LiMgPO₄ (lithium magnesium phosphate) (Pnma, orthorhombic) / r2SCAN meta-GGA / calculated band gap Eg: 6.5 eV
FeCrTe4 (P2/m) / HSE06 hybrid DFT / calculated band gap Eg: 0.0 eV
Y₂Si₃O₉ (P6₃/mcm, hexagonal) / HSE06 hybrid DFT / calculated band gap Eg: 6.4 eV
bismuth titanium oxide (BiTiO₃) (Cc, monoclinic) / r2SCAN+U+rVV10 / calculated band gap Eg: 0.0 eV
cadmium carbide (Cd₂C₃) (C2/m, monoclinic) / WC (remark: doubtful: the gap is so narrow that the bands may be crossed or inverted) / calculated band gap Eg: 0.1 eV
Mn₃AsO₈ (P6₃mc, hexagonal) / HSE06 hybrid DFT / calculated band gap Eg: 0.0 eV
VTi₂W₃ intermetallic (P4/mmm, tetragonal) / HSE06 hybrid DFT / calculated band gap Eg: 0.0 eV
Co₂Pd₃Pt intermetallic (C2/m, monoclinic) / HSE06 hybrid DFT / calculated band gap Eg: 0.0 eV
PdPBr₃ (C2/m, monoclinic) / HSE06 hybrid DFT / calculated band gap Eg: 2.1 eV
K₃SbTe₄ (I4̄3m, cubic) / HSE06 hybrid DFT / calculated band gap Eg: 1.0 eV
potassium lithium uranium selenide (K₃LiU₂Se₆) (C2/m, monoclinic) / HSE06 hybrid DFT / calculated band gap Eg: 2.1 eV
Ti₂TaMoNb₂C₆ (C2, monoclinic), -0.5% biaxial strain parallel to (001) / HSE06 hybrid DFT / calculated band gap Eg: 0.0 eV
magnesium cadmium oxide (MgCd₄O₅) (I4/m, tetragonal) / HSE06 hybrid DFT / calculated band gap Eg: 1.3 eV
CaHoCuS3 (Cmcm) / HSE06 hybrid DFT (remark: 4f levels left out) / calculated band gap Eg: 2.2 eV
CaRu₂GeAs(100) surface (I4mm, tetragonal), d_slab = 8.4 Å / GGA-PBEsol / calculated band gap Eg: 0.0 eV
CaCuO2 (C2/m) / HSE06 hybrid DFT / calculated band gap Eg: 3.6 eV [experiment: CaCuO2 (P4/mmm): band gap = 1.5 eV]
NiHfAsO₆ (P4₂nm, tetragonal) / r2SCAN+U / calculated band gap Eg: 0.1 eV
As (arsenic) (Imma, orthorhombic) / mTASK / calculated band gap Eg: 0.0 eV [experiment: As (grey amorphous): band gap = 1.2 eV (300 K)]
Pr3Ga3Ge2O10S3 (P-62c) / PBE0 (remark: 4f levels left out) / calculated band gap Eg: 5.3 eV
Mg₃PdAu₅Zn₃ intermetallic (Imm2, orthorhombic), +1.5% axial strain in the [100] direction / HSEsol / calculated band gap Eg: 0.0 eV
Hf₄MoS₈Te₂ (P3m1, trigonal) / HSE06 hybrid DFT / calculated band gap Eg: 0.0 eV
O3-sodium cobalt oxide, -1% biaxial strain parallel to (0001) / AM05+U / calculated band gap Eg: 2.3 eV
Tl3OCl (P63/mmc) / r2SCAN+rVV10 / calculated band gap Eg: 1.6 eV
YbAl₂ (ytterbium dialuminide) (Fd3̄m, cubic) / r2SCAN meta-GGA / calculated band gap Eg: 0.0 eV [experiment: band gap = 0 eV (a metal, no gap)]
OsSbTe (P21/c) / r2SCAN meta-GGA / calculated band gap Eg: 1.0 eV
ilmenite-type zinc metatitanate / HSE06 hybrid DFT / calculated band gap Eg: 4.9 eV [experiment: band gap = 3.06 eV]
Cu₂Te₂S (C2/m, monoclinic) / GGA-PBEsol / calculated band gap Eg: 0.0 eV
lithium scandium titanium carbide (Li₅Sc₂Ti₆C₃) (R3̄m, rhombohedral) / GGA-PBEsol / calculated band gap Eg: 0.0 eV
ZrMoO₂F₆ (Amm2, orthorhombic) / r2SCAN+U+rVV10 / calculated band gap Eg: 4.4 eV
Cd4ZnS4Se (R3m), (11-20) surface, 8.2 Å film / HSE06 hybrid DFT / calculated band gap Eg: 2.7 eV
terbium tungsten boride (TbWB₄) (Pbam, orthorhombic) / HSE06 hybrid DFT (remark: 4f levels left out) / calculated band gap Eg: 0.4 eV
CdAl₂Br₈ (cadmium tetrabromoaluminate) (Pc, monoclinic) / HSE06 hybrid DFT / calculated band gap Eg: 4.4 eV